| Formula | System | Method | Remark | Density of states within about 0.4 eV of the Fermi energy [states/eV per atom] |
|---|---|---|---|---|
| B20 nickel monosilicide | W on the Si site, site fraction 1/16 | r²SCAN | - | 0.391 |
| Sn2MoHfSe8 | Bi on the Sn site in a sheet, site fraction 1/6 | HSE06 | doubtful: a reported test of magnetic order or of stability may not show what is said of it | 0.149 |